DFT results

formula	space group	method	remark	result
W3S2Se4	P3m1, trigonal	GFN1-xTB (tight binding)	doubtful: it relaxed to a cell whose proportions differ from the given one's by over 8%	unit cell volume 167.9 Å³; number of atoms in the cell 9
Zr2AgIn	P4/mmm, tetragonal	r2SCAN+rVV10	-	conventional cell volume (Z = 1) 82.14 Å³
LuAuPd4	F-43m	HSE06	-	volume of the conventional unit cell (Z = 4) 411.2 Å³; volume per atom 17.14 Å³
ZnV2O6	C2/m, monoclinic	CHGNet 0.3.0 (machine-learned potential)	-	unit-cell volume 243.9 Å³; number of formula units Z 2
Cd2SnSe3S	Cm, monoclinic	PET-OMat-S (machine-learned potential)	-	cell volume 424.7 Å³; number of formula units Z 2; volume per atom 30.34 Å³
CsCl-type VRu	-	PET-OMat-S (machine-learned potential)	-	cell volume V (2 atoms) 27.16 Å³; volume per atom 13.58 Å³
BiSbSe3	Pm, monoclinic	PBEsol	-	unit cell volume (Z = 2) 295.1 Å³
KLaPbF6	P3, trigonal	r2SCAN+rVV10	doubtful	unit cell volume 137.2 Å³; number of formula units Z 1
W3Mo2C5	P-6m2	SevenNet-0 (machine-learned potential)	-	unit cell volume (10 atoms) 105.2 Å³
MnAg4Sn	R3m, rhombohedral	PET-OMat-S (machine-learned potential)	-	cell volume V (hexagonal axes, Z = 3) 355.9 Å³
CsZr6Se8	P-3	r2SCAN	-	volume of the conventional unit cell 360.0 Å³; number of atoms in the cell 15
ErRh2Ge2	I4/mmm	PBE	-	unit cell volume (Z = 2) 175.6 Å³
Mg3Zn5O8	P3m1, trigonal	PET-MAD-S 1.6 (machine-learned potential)	-	cell volume V 188.7 Å³; number of formula units Z 1
Y2ZnIn	Amm2, orthorhombic	r2SCAN	-	volume of the conventional unit cell 205.5 Å³; number of atoms in the cell 8
MnCr6Ga6	Immm, orthorhombic	r2SCAN	-	volume of the conventional unit cell (Z = 2) 362.7 Å³
MnZnTi2O6	R3, rhombohedral	PET-OMat-S (machine-learned potential)	-	unit cell volume (hexagonal axes) 329.5 Å³; number of formula units Z 3